First-principles data

[HSE06+D3] Nb4AlC3 (P63/mmc): unit cell volume = 197.1 Å³, number of formula units Z = 2, volume per atom = 12.32 Å³